DFT results

DFT-PBEsol gives Mo2NaS4 in R-3m (wavelength: 633, thickness: 10) a yellowness b* of -5, a chroma C* of 5, a share of sunlight that a flat surface absorbs of 54 %, a transmittance of daylight through a film 10 nm thick of 54 %, a width of the hyperbolic range of photon energy of 0.00 eV and a contrast of the reflectance between polarisations at 633 nm of 12 points.